Computed values

Compound & Space group & Theory & max. long-lived d moment (PM state) [μ_B] & Highest instantaneous on-site magnetic moment of the d electrons [μ_B] \\
\hline
CrRh4NiAl2 & P4/mmm & PBEsol+DMFT & 2.870 & 3.227 \\